Within DFT-PBE, SmNdMn4Ge4 (P4/mmm) is found to have a volume of the unit cell (10 atoms) of 175.0 Å³.

hexagonal SiGe (No. 187) was studied in Tersoff (force field), where its conventional cell volume equals 170.2 Å³ and its number of formula units Z equals 4.